Computed values

crystal; space group; method; result
SnO2; P1; PBEsol; "unit-cell volume 322.9 Å³; number of atoms in the cell 12; volume per atom 26.91 Å³"
GePt2S4Se2; P3m1, No. 156; rev-vdW-DF2; volume of the conventional unit cell (9 atoms) 177.6 Å³